Formula & Space group & Theory & Result \\
\hline
LaCu₉Sn₄ & I4/mcm & r²SCAN & volume of the conventional unit cell 911.7 Å³; number of formula units Z 4 \\
ZrSnTe₄ & P3̄m1 & r2SCAN+D3(BJ) & volume of the conventional unit cell 191.3 Å³; number of atoms in the cell 6 \\
SnPb₂Si₃Ge₆ & P31m & PET-OMat-S (machine-learned potential) & volume of the conventional unit cell (12 atoms) 321.7 Å³ \\
YNi₄B & P6/mmm & LDA & volume of the conventional unit cell 138.8 Å³; number of formula units Z 2 \\
Ge₃Sn & P3m1 & PBEsol & volume of the conventional unit cell 207.6 Å³; number of formula units Z 2; volume per atom 25.95 Å³ \\
PtAs₂ & Pa3̄ & r²SCAN & volume of the conventional unit cell (12 atoms) 217.0 Å³ \\
SrClBr & R3̄m & PBEsol & volume of the conventional unit cell (hexagonal axes, 18 atoms) 540.5 Å³ \\
Rb₂O & Fd3̄m & r2SCAN+rVV10 & volume of the conventional unit cell 1535 Å³; number of atoms in the cell 48 \\
chalcopyrite ZnSnAs₂ & - & r²SCAN & volume of the conventional unit cell 405.0 Å³; number of atoms in the cell 16 \\
Fe₅Co₂Ge & I4/mmm & SevenNet-0 (machine-learned potential) & volume of the conventional unit cell 176.5 Å³; number of atoms in the cell 16 \\
HgAlF₅ & Immm & r²SCAN & volume of the conventional unit cell 192.2 Å³; number of atoms in the cell 14 \\
Li₁₀ZnAgCu₂ & C2 & PBEsol & volume of the conventional unit cell (Z = 2) 422.0 Å³ \\
infinite-layer CaCuO₂ & - & LDA & volume of the conventional unit cell 44.38 Å³; number of formula units Z 1 \\
Rb₂Li₂SnO₄ & C2/m & r²SCAN & volume of the conventional unit cell (18 atoms) 244.6 Å³ \\
Si2CO2 & I-4m2 & LDA & volume of the conventional unit cell 102.8 Å³; number of formula units Z 2 \\
ScGaO₃ & P6₃/mmc & r²SCAN & volume of the conventional unit cell (10 atoms) 109.9 Å³ \\